DFT results

Q: What does HSE06 with spin–orbit coupling give for holes in Cu2MgSnS4 (space group I-42m)?
A: The maximum power factor divided by relaxation time at 300 K is 18 ×10¹⁰ W/(m K² s), the maximum power factor divided by relaxation time at 600 K is 49 ×10¹⁰ W/(m K² s) and the maximum power factor divided by relaxation time at 900 K is 80 ×10¹⁰ W/(m K² s).